Computed values

Crystal & Symmetry & Functional & Computed E$_{g}$ [eV] \\
\hline
Sc5Al2Bi2 & Cmce & r2SCAN meta-GGA & 0.0 \\